{"formula": "Sr2N2S", "sg": "C2/c", "xc": "r²SCAN", "formation energy from the elements [eV per atom]": -1.3}
{"formula": "Bi2AuY", "sg": "P4/nmm", "xc": "r2SCAN+rVV10", "interband part of Im ε(ω) at a photon energy of 0.5 eV": 86, "interband part of Im ε(ω) at a photon energy of 0.75 eV": 42, "interband part of Im ε(ω) at a photon energy of 1 eV": 31, "interband part of Im ε(ω) at a photon energy of 1.25 eV": 35, "interband part of Im ε(ω) at a photon energy of 1.5 eV": 33, "interband part of Im ε(ω) at a photon energy of 2 eV": 29}
{"formula": "ordered In0.5Ga0.5As0.5P0.5", "sg": "Cc", "xc": "r2SCAN+rVV10", "cell volume per atom [Å^3/atom]": 24}
{"formula": "BaLiB3S6", "sg": "Cc", "case": "hole-type charge carriers", "xc": "HSE06 + SOC", "thermoelectric power (TEP) at 900 K with doping of 1e+18 per cubic centimetre [uV/K]": 758, "thermoelectric power (TEP) at 900 K with doping of 1e+19 per cubic centimetre [uV/K]": 559, "thermoelectric power (TEP) at 900 K with doping of 1e+20 per cubic centimetre [uV/K]": 361, "thermoelectric power (TEP) at 900 K with doping of 1e+21 per cubic centimetre [uV/K]": 163}
{"formula": "ordered Mg0.8Cd0.2Te", "sg": "P3m1", "xc": "Boltzmann equation in r2SCAN+rVV10", "ratio of maximum to minimum directional lattice thermal conductivity at 300 K from the Boltzmann transport equation with the r2SCAN functional": 1.68, "worst-direction phonon thermal conductivity k_ph at 300 K (Boltzmann transport, r2SCAN) [W/m·K]": 3.95, "mean fractional phonon linewidth at T = 300 K from r²SCAN Boltzmann transport calculations [%]": 1.20, "mean phonon thermal conductivity κ_ph at 300 K calculated using r2SCAN with van der Waals corrections [W/m·K]": 5.74}
{"formula": "SnPdTi2", "sg": "P4/mmm", "xc": "r²SCAN", "unscreened Drude plasma energy [eV]": 4.26, "lowest principal unscreened plasma frequency [eV]": 3.28, "lowest plasmon energy [eV]": 14.79, "localised surface plasmon Q factor (−ε_1/ε_2) for 633 nm light": 0.06, "solar absorptivity of the opaque material [%]": 45, "visible transmittance T_vis at a film thickness of 10 nm [%]": 32}
{"formula": "Ca2GeO4", "sg": "Fddd", "xc": "WC", "electron effective mass m* [m_0]": 0.41}
{"formula": "GaIn8La2", "sg": "P4/mmm", "xc": "r²SCAN", "NN In–Ga separation [angstrom]": 2.89, "first-neighbor distance r(In–In) [angstrom]": 3.13, "NN La–In separation [angstrom]": 3.33}
{"formula": "RhMnGe(0 1 1) surface", "sg": "Ima2", "case": "top layer a half-occupied layer of Mn, then Mn and Mn", "xc": "r²SCAN", "work function φ [eV]": 3.8}
{"formula": "CuBa2LiP2", "sg": "P-6m2", "xc": "r²SCAN", "m_n* parallel to the (001) plane [m_0]": 0.48, "electron effective mass along c [m_0]": 1.1}
{"formula": "Tl3Mn2I8", "sg": "C2/m", "xc": "r2SCAN+U+rVV10", "iodine 5p band centre (filled states only, Fermi level at zero) [eV]": -1.74}
{"formula": "VMnRuRh", "sg": "F-43m", "xc": "r²SCAN", "vanadium 3d occupation number per atom": 3.7, "vanadium 3d band centre (filled states only, Fermi level at zero) [eV]": -2.63, "manganese 3d occupation number per atom": 5.5, "manganese 3d band centre (filled states only, Fermi level at zero) [eV]": -2.95, "ruthenium 4d occupation number per atom": 7.4, "ruthenium 4d band centre (filled states only, Fermi level at zero) [eV]": -2.89}